Computed values

## tetragonal SrYRu2Ge2 (strontium yttrium ruthenium germanide) (#99)
PBEsol results
formation energy per atom: -0.6 eV/atom

## monoclinic Li6Fe5O12 (lithium iron oxide) (#5)
r2SCAN+U results
E_VBM − E_VBM(opposite spin): 0.38 eV
energy of the other spin channel's band edge above the conduction band minimum: 1.06 eV

## cubic ordered Mg0.75Zn0.25S (#215), S monovacancy
r2SCAN with HSE06 band edges results
E_ZPL (hole capture, initial charge +1): 2.16 eV
Franck–Condon shift for hole capture at charge +1: 1.29 eV
average phonon energy for hole capture in charge state +1: 25 meV
HR factor S, lower limit (h⁺ capture, charge state +1): 50.7
classical barrier for nonradiative hole capture in charge state +1: 0.15 eV
free-to-bound emission peak (radiative hole capture, initial q = +1): 0.87 eV

## monoclinic Cs2GeO3 (#14)
r2SCAN shifted to the HSE06 gap results
long-wavelength limit of the optical refractive index n_∞: 1.68
high-frequency dielectric constant ε_∞: 2.81
real refractive index (589 nm): 1.70
double refraction at long wavelengths: 0.019
birefringence Δn at 589 nm: 0.019
Abbe no.: 44

## orthorhombic InMoO4 (indium molybdenum oxide) (#65), at 600 K
r2SCAN+U results
median free path of the heat carriers: 7.8 nm
median velocity of the phonons responsible for heat conduction: 3.7 km/s
median lifetime of heat-carrying phonons: 1.9 ps

## P-3m1 MgCl2(0001) on R-3m BaTiF6(11-20)
r2SCAN+rVV10 with HSE06 band edges results
hole barrier from MgCl2 into BaTiF6: 1.70 eV
electron barrier from BaTiF6 into MgCl2: 2.06 eV

## rhombohedral CSY2 (#160)
r2SCAN results
m_e*: 0.29 m₀

## monoclinic NdPdScTe3 (neodymium palladium scandium telluride) (#11)
r2SCAN+rVV10 results
R(450 nm): 41 %
R(550 nm): 43 %
R(633 nm): 44 %
R(650 nm): 44 %

## monoclinic CsO7P2Y(001) surface (#14), O-terminated, with O and Cs beneath, from the bulk band edges
HSE06 results
VBM depth below vacuum: 8.2 eV

## triclinic TlCaCo2Br8 (thallium calcium cobalt bromide) (#2)
HSE06 results
maximum absolute local magnetic moment on Co (atomic-sphere integration): 2.63 Bohr magnetons
maximum absolute local magnetic moment on Br (atomic-sphere integration): 0.32 Bohr magnetons

## tetragonal Ca-Ga-Sn compound Ca3GaSn12 (#123)
r2SCAN results
R(450 nm): 80 %
R(550 nm): 83 %
R(633 nm): 84 %
R(650 nm): 84 %

## rhombohedral Pb3SeTe4Zn2 (#160)
vdW-DF2 results
electronic density of states near the Fermi level (within about 0.2 eV): 0.107 states/eV per atom

## NaBrF2 (P63/mmc), -0.5% uniaxial strain along [0001]
rSCAN results
energy relative to the unstrained structure: 0.137 meV/atom
uniaxial stress σ (positive in tension): -0.270 GPa

## triclinic In4Sn3O12 (indium tin oxide) (#1), Cl-for-O substitution, site 1a at 0.48 0.63 0.17
HSE06 results
remark: further charges may be stable
donor level (+1/0) above E_v: 2.75 eV
donor level (+1/0) below E_c: 0.00 eV

## TiO2(101) (I41/amd)/orthorhombic CsCuO(110) interface
r2SCAN+rVV10 with HSE06 band edges results
hole barrier from TiO2 into CsCuO: -2.79 eV
electron barrier from CsCuO into TiO2: -1.38 eV

## monoclinic Pd5Se12Te (#12)
r2SCAN+rVV10 results
formation energy per atom: -0.2 eV/atom

## tetragonal Sr3TiFe2O9 (strontium titanium iron oxide) (#123), +1.6% uniaxial strain along [110], other dimensions held
PBEsol+DMFT results
max. long-lived d moment (PM state): 3.759 Bohr magnetons
max. instantaneous d moment: 3.920 Bohr magnetons

## cubic Sc-Rh-Ga compound ScRhGa3 (#221)
r2SCAN results
unscreened free-electron (Drude) plasma energy: 2.99 eV
lowest plasmon excitation energy: 15.23 eV
solar absorptance of an opaque sample: 46 %
light transmittance τ_v of a 10 nm layer: 24 %
average interband contribution to Im(ε) in the 800–2500 nm range: 35

## LaAl2N3 (Cmc21)
r2SCAN results
bulk modulus: 159 GPa

## AgHg2GaSCl3 (P-1), (011) surface
r2SCAN results
specific surface energy: 0.1 J/m²

## rhombohedral CdGeIn2O6 (#146)
PBEsol results
minimum optical phonon frequency ω_min at the Γ point (imaginary modes negative): 96.33 cm-1

## tetragonal ordered In0.5Al0.5Sb (#115), Cr-for-In substitution
HSE06 results
acceptor level (0/−1) above E_v: 0.41 eV
acceptor level (0/−1) below E_c: 0.85 eV
double acceptor level (−1/−2) above E_v: 1.25 eV
double acceptor level (−1/−2) below E_c: 0.01 eV

## hexagonal Ru-Be compound RuBe2 (#194)
r2SCAN results
atomic volume: 9 A^3/atom

## monoclinic PtCr2O8 (platinum chromium oxide) (#12)
r2SCAN+rVV10 results
elastic stiffness C11: 81.2 GPa
elastic stiffness C12: 30.6 GPa
elastic stiffness C13: 17.7 GPa
elastic stiffness C22: 172 GPa
elastic stiffness C23: 21.5 GPa
elastic stiffness C33: 31.9 GPa